Computed values

## CoGaGe2 (I4/mmm)
DFT (r2SCAN) results
volume of the unit cell (Z = 4): 251.0 Å³

## NbTiWSi6 (P2)
PET-OMAD-S (machine-learned potential) results
volume of the unit cell (9 atoms): 124.1 Å³

## Y₂CoAlO₆ (R3̄, no. 148)
r2SCAN+U results
volume of the unit cell (hexagonal axes): 303.6 Å³
number of formula units Z: 3

## Ba₂HfO₄ (I4/mmm, no. 139)
DFT (PBE) results
volume of the unit cell: 236.8 Å³
number of atoms in the cell: 14